Computed values

[PET-MAD-S 1.6 (machine-learned potential)] GaAl2N3 in #8: unit-cell volume (24 atoms) = 257.8 Å³
[PET-MAD-S 1.6 (machine-learned potential)] Sr2AuAs in R3m: unit-cell volume (hexagonal axes, Z = 3) = 395.1 Å³